When NaBa4U3O12 (space group Im-3m) is calculated with r²SCAN+U shifted to the HSE06 gap, the n(0) is 1.96, the electronic contribution to the dielectric constant is 3.85, the index of refraction at 589 nm is 2.00, the V_d is 37, the energy at which direct absorption first reaches 1 per micrometre is 4.66 eV and the calculated absorption onset relative to the band gap is 0.84 eV.